Calculated properties

According to r2SCAN, AgMgScF6 (P-31c) has a conventional cell volume (18 atoms) of 252.7 Å³.
At the r2SCAN+U level, FrMnMo2O8 (C2/m) shows a unit-cell volume of 473.5 Å³ and a number of atoms in the cell of 24.